DFT results

According to PBEsol+DMFT, Hf2FeSi (#38) has a Sommerfeld coefficient of 7.260 mJ/(mol K²). According to r2SCAN, KIn(SeO3)2 (Pnma) has a vibrational entropy at 50 K of 24 J/(mol K), a vibrational entropy at 100 K of 76 J/(mol K), a vibrational entropy at 200 K of 168 J/(mol K), a vibrational entropy at 298 K of 239 J/(mol K), a vibrational entropy at 600 K of 390 J/(mol K) and a vibrational entropy at 1000 K of 511 J/(mol K). According to r2SCAN, Zr3FeB7 (#63) has an energy above the hull (EAH) of 74 meV per atom, a cohesive energy of 6.76 eV/atom, a DOS(EF) of 0.27 per eV per atom, an unenhanced Sommerfeld coefficient γ of 7.2 mJ/(mol K²) and a mass density of 6.12 g/cm³. At the PBEsol+DMFT level, Nb6Pd7 (#166) shows a Sommerfeld coefficient of 43.73 mJ/(mol K²). According to r2SCAN, non-crystalline Fe0.76Si0.08B0.16 (remark: a learned potential made the glass) has a S_vib(300 K) of 2.96 k_B per atom and a zero-point energy per atom of 48.6 meV per atom. In experiments on unstrained VB2 (P6/mmm), the Sommerfeld coefficient is 4.83 mJ/(mol K²). According to PBEsol+DMFT, AlB2-type VB2 (P6/mmm) (+1.5% uniaxial strain along [0001]) has a Sommerfeld coefficient of 3.753 mJ/(mol K²). At the r2SCAN level, TaCuGa2 (P4/mmm) shows an energy above the hull (EAH) of 41 meV per atom, a cohesive energy of 4.58 eV/atom, a DOS(EF) of 0.20 per eV per atom, an unenhanced Sommerfeld coefficient γ of 1.84 mJ/(mol K²), a mass density of 10.95 g/cm³ and a formation energy per atom including spin-orbit coupling of -0.197 eV/atom. At the r2SCAN level, LaNi4Ag (#216) shows an energy above the hull (EAH) of 89 meV per atom, a cohesive energy of 4.37 eV/atom, a DOS(EF) of 0.64 per eV per atom, an unenhanced Sommerfeld coefficient γ of 9.06 mJ/(mol K²) and a mass density of 9.01 g/cm³. According to r2SCAN+rVV10, Ho5CoSb2 (#62) has an energy above the hull (EAH) of 0.0 meV per atom, a DOS(EF) of 0.55 per eV per atom, an unenhanced Sommerfeld coefficient γ of 10.24 mJ/(mol K²), a mass density of 9.24 g/cm³ and a net moment of the non-4f electrons of 0.20 μB per formula unit. At the r2SCAN level, TaGa (#63) shows an energy above the hull (EAH) of 52 meV per atom, a cohesive energy of 5.67 eV/atom, a DOS(EF) of 0.21 per eV per atom, an unenhanced Sommerfeld coefficient γ of 1.00 mJ/(mol K²), a mass density of 12.87 g/cm³ and a formation energy per atom including spin-orbit coupling of -0.280 eV/atom. According to PBEsol+DMFT, Pd2P (#225) has a Sommerfeld coefficient of 4.488 mJ/(mol K²). According to r2SCAN, LaGeSi (Immm) has an energy above the hull (EAH) of 53 meV per atom, a cohesive energy of 4.84 eV/atom, a DOS(EF) of 0.47 per eV per atom, an unenhanced Sommerfeld coefficient γ of 3.30 mJ/(mol K²) and a mass density of 5.74 g/cm³. At the PBEsol level, B2 ScRu (Pm-3m) shows an orientation-averaged linear thermal expansion coefficient αL(300 K) of 8.842 10⁻⁶/K, a mode-averaged Grüneisen parameter at T = 300 K of 1.655, a constant-pressure heat capacity at 300 K of 48.56 J/(mol K) and an absolute entropy at 298.15 K of 63.44 J/(mol K). At the r2SCAN level, Ta4Ir5Sb5 (#82) shows a vibrational entropy at 50 K of 45 J/(mol K), a vibrational entropy at 100 K of 164 J/(mol K), a vibrational entropy at 200 K of 358 J/(mol K), a vibrational entropy at 298 K of 487 J/(mol K), a vibrational entropy at 600 K of 725 J/(mol K) and a vibrational entropy at 1000 K of 902 J/(mol K). According to r2SCAN, ScHfNi2 (Amm2) has an energy above the hull (EAH) of 15 meV per atom, a cohesive energy of 5.39 eV/atom, a DOS(EF) of 0.57 per eV per atom, an unenhanced Sommerfeld coefficient γ of 5.36 mJ/(mol K²), a mass density of 8.80 g/cm³ and a formation energy per atom including spin-orbit coupling of -0.472 eV/atom. At the PBEsol+DMFT level, Cr2AuN (Pmmn) (remark: not the ground state) shows a Sommerfeld coefficient of 17.028 mJ/(mol K²).